First-principles data

AuCu2In (P3m1, trigonal) / DFT-PBEsol / ΔHf 0.14 eV per atom
LuI2Br (C2, monoclinic) / r2SCAN+rVV10 / ΔHf -1.71 eV per atom